DFT results

At the r2SCAN+rVV10 level, C₂H₆N₄NaO₄P (space group C2/c, No. 15) shows a vibrational free energy F_vib at T = 50 K of 184 meV per atom, a vibrational free energy F_vib at T = 100 K of 183 meV per atom, a vibrational free energy F_vib at T = 200 K of 177 meV per atom, a vibrational free energy F_vib at T = 298 K of 166 meV per atom, a vibrational free energy F_vib at T = 600 K of 110 meV per atom and a vibrational free energy F_vib at T = 1000 K of -5 meV per atom.
At the r2SCAN meta-GGA level, Pt₅In (space group P6̄2m, No. 189) (-0.8% biaxial strain parallel to (0001)) shows a cell volume per atom of 16 A^3/atom.
At the r2SCAN meta-GGA level, RbAlP (space group C2/m, No. 12) shows a density of 3.07 g/cm³, an E_compound − E_competing phases of 58 meV per atom and a cohesive energy of the solid of 3.16 eV/atom.
At the r2SCAN+rVV10 with HSE06 band edges level, bcc W(100) on rhombohedral AgScO₂(011̄2) (remark: this method failed a lab check: a barrier's change between two metals on one substrate) shows an n-type SBH of 0.891 eV and a p-type SBH of 2.63 eV.
According to r2SCAN meta-GGA, Ta₅Ga₃ (space group I4/mcm, No. 140) has a DOS at EF of 0.54 per eV per atom.
According to DFT-LDA, CdSiN₂ (space group I4̄2d, No. 122) (-2.4% biaxial strain parallel to (001)) has a frequency of the lowest Γ-point optical mode (negative values denote imaginary frequencies) of 128.4 cm-1, an average high-frequency dielectric constant of 5.653, a static refractive index n(0) averaged over directions of 2.378 and a ne − no of -0.068.
At the RPBE level, smithsonite (ZnCO₃) shows an isotropic modulus of rigidity of 38.8 GPa, a polycrystalline elastic modulus E of 103 GPa, an orientation-averaged Poisson's ratio of 0.325, a stiffness matrix element C11 of 191 GPa, a stiffness matrix element C12 of 94.8 GPa and a stiffness matrix element C13 of 53.9 GPa.
According to r2SCAN meta-GGA, Y3AuO6 (space group P-1) has a cell volume per atom of 14 A^3/atom.
At the r2SCAN meta-GGA level, Ca₄CdF₁₀ (space group R3̄m, No. 166) shows a number of electrons in occupied 4d states per Cd atom of 10, a DOS-weighted average of E − E_VBM over occupied Cd 4d states of -4.43 eV, a number of electrons in occupied 2p states per F atom of 5.8 and a DOS-weighted average of E − E_VBM over occupied F 2p states of -1.38 eV.
At the r2SCAN+U+rVV10 level, Tl₃FeCl₅ (space group I422, No. 97) shows an elastic stiffness constant C11 of 34.2 GPa, an elastic stiffness constant C12 of 14.8 GPa, an elastic stiffness constant C13 of 20.7 GPa, an elastic stiffness constant C33 of 34.0 GPa, an elastic stiffness constant C44 of 14.0 GPa and an elastic stiffness constant C66 of 10.0 GPa.
At the DFT (PBEsol) level, Mn₃HgTe₄ (space group P1, No. 1) shows an incompressibility of 42 GPa.
At the HSE06 hybrid DFT level, Ni₂InGeO₆ (space group P1, No. 1) shows a maximum absolute local magnetic moment on Ni (atomic-sphere integration) of 1.67 Bohr magnetons.